DFT results

| crystal | symmetry | theory | remark | result |
|---|---|---|---|---|
| AuNbSbTe<sub>4</sub> | P2<sub>1</sub>/c, #14 | r2SCAN+rVV10 | - | total magnetic moment per formula unit 0.00 μ_B |
| PtNi<sub>7</sub> | P-6m2, #187 | BEEF-vdW | another spin order may be lower | net magnetic moment 4.72 μB/formula unit |
| Mn<sub>2</sub>Ni<sub>4</sub>Zn<sub>3</sub> | C2/m, #12 | LDA | another spin order may be lower | magnetic moment 7.37 μB/formula unit |
| Co<sub>6</sub>N | P-31m, #162 | LDA | another spin order may be lower | magnetic moment 6.73 μB/formula unit |